First-principles data

PET-OMat-S (machine-learned potential) predicts that Ag3Ni2 (R-3m) has a lowest optical-branch frequency at the BZ center (negative for an imaginary mode) of 49.93 cm^-1.
vdW-DF2 predicts that Be2Hg2STe3 (Pmm2) has a lowest optical-branch frequency at the BZ center (negative for an imaginary mode) of -106.1 cm^-1.
MACE-MPA-0 (machine-learned potential) gives Co2NiAl (P4/mmm) (at 12 GPa) (remark: doubtful: it relaxed to a cell whose proportions differ from the given one's by over 8%) a lowest optical-branch frequency at the BZ center (negative for an imaginary mode) of 173.6 cm^-1.
r²SCAN+D3(BJ) predicts that Ga2In2STe3 (P3m1) has a lowest optical-branch frequency at the BZ center (negative for an imaginary mode) of 17.04 cm^-1.
r²SCAN gives L12 TiCo3 (Pm-3m) (+2.4% biaxial strain in the (110) plane) (remark: doubtful) a lowest optical-branch frequency at the BZ center (negative for an imaginary mode) of 161.8 cm^-1.
SevenNet-l3i5+D3(BJ) (machine-learned potential) gives As2BaHfO8 (C2/m) a lowest optical-branch frequency at the BZ center (negative for an imaginary mode) of 14.08 cm^-1.
r²SCAN gives AsGaInSb (P3m1) a lowest optical-branch frequency at the BZ center (negative for an imaginary mode) of 26.65 cm^-1.
r²SCAN gives BaRb2Te4Th (P2/m) a lowest optical-branch frequency at the BZ center (negative for an imaginary mode) of 41.18 cm^-1, a one-third of the trace of the high-frequency dielectric tensor of 5.077 and a n_avg (long-wavelength limit, mean over directions) of 2.253.
GGA-PBEsol gives CoMn2Sn (F-43m) (+2.4% uniaxial strain along [111]) (remark: doubtful) a lowest optical-branch frequency at the BZ center (negative for an imaginary mode) of 180.8 cm^-1.
r²SCAN gives Ag2CsRbSe2 (P4mm) (on the lattice of CsRbNa2Se2) a lowest optical-branch frequency at the BZ center (negative for an imaginary mode) of 28.54 cm^-1.
GGA-PBEsol gives Na2LiAs (P63/mmc) a lowest optical-branch frequency at the BZ center (negative for an imaginary mode) of 70.81 cm^-1, a mean phonon thermal conductivity κ_ph at a temperature of 300 K of 2.304 W/mK, an in-plane (⊥ c) lattice thermal conductivity at 300 K of 2.425 W/mK, a c-axis component of the lattice thermal conductivity tensor at 300 K of 2.064 W/mK and a mean κ_lat of the monoisotopic crystal at T = 300 K of 2.314 W/mK.
SevenNet-0 (machine-learned potential) predicts that HHfN (F-43m) has a lowest optical-branch frequency at the BZ center (negative for an imaginary mode) of 273.6 cm^-1.
HSE predicts that Cu2Zr (Cmcm) has a lowest optical-branch frequency at the BZ center (negative for an imaginary mode) of 66.85 cm^-1.
MACE-MPA-0 (machine-learned potential) predicts that 1T-PdSe2 (P-3m1) (+2% uniaxial strain along [0001]) has a lowest optical-branch frequency at the BZ center (negative for an imaginary mode) of 104.8 cm^-1.
GGA-PBEsol predicts that AsCsKNa (P-3m1) has a lowest optical-branch frequency at the BZ center (negative for an imaginary mode) of 41.18 cm^-1.
DFT-LDA predicts that AgGeS4Sc (I-4) (on the lattice of AgAlGeS4) has a lowest optical-branch frequency at the BZ center (negative for an imaginary mode) of 36.38 cm^-1.
r²SCAN gives Al2AsIn2P3 (Amm2) a lowest optical-branch frequency at the BZ center (negative for an imaginary mode) of 57.73 cm^-1, a mean phonon thermal conductivity κ_ph at a temperature of 300 K of 28.30 W/mK and a mean κ_lat of the monoisotopic crystal at T = 300 K of 28.37 W/mK.
PET-OMAD-S+D3(BJ) (machine-learned potential) gives CuF3 (R-3c) (-1.2% biaxial strain in the (10-10) plane) a lowest optical-branch frequency at the BZ center (negative for an imaginary mode) of 122.8 cm^-1.
GGA-PBEsol gives Fe5Ge (P-3m1) a lowest optical-branch frequency at the BZ center (negative for an imaginary mode) of 168.8 cm^-1.
SevenNet-0 (machine-learned potential) gives AlAs3In2 (Cm) a lowest optical-branch frequency at the BZ center (negative for an imaginary mode) of 47.96 cm^-1.
GGA-PBEsol gives Al2NP (P3m1) (at 3 GPa) a lowest optical-branch frequency at the BZ center (negative for an imaginary mode) of 57.45 cm^-1.
GGA-PBEsol predicts that AsGaIn3P3 (Pm) (-2.25% biaxial strain in the (001) plane) has a lowest optical-branch frequency at the BZ center (negative for an imaginary mode) of 50.04 cm^-1.
r²SCAN+D3(BJ)-ATM gives Al3As2CuTe2 (P-4m2) a lowest optical-branch frequency at the BZ center (negative for an imaginary mode) of 53.73 cm^-1.
EAM (force field) predicts that CuAl (Pm-3m) (+2.4% biaxial strain in the (001) plane) has a lowest optical-branch frequency at the BZ center (negative for an imaginary mode) of 326.1 cm^-1.